* monoclinic Ni3CuGeSi3 (Pm): r2SCAN+rVV10 net magnetic moment 0.00 μB per formula unit
* RaBiO2Br (Cmcm): r2SCAN+rVV10 net magnetic moment 0.00 μB per formula unit